Simulation summary

- Pt5PdMg2 (space group No. 55): r²SCAN energy above hull 1 meV/atom, cohesive energy 5.09 eV/atom, states at Fermi level 1.03 per eV per atom, unenhanced Sommerfeld coefficient 19.52 mJ/(mol K²), density 15.47 g/cm³, formation energy with spin-orbit coupling -0.576 eV/atom